Computed values

hybrid DFT (HSE06) predicts that Sr2ZnNBi (010) (P21/m, monoclinic) (8.4 Å thick) has a calculated Eg of 1.1 eV.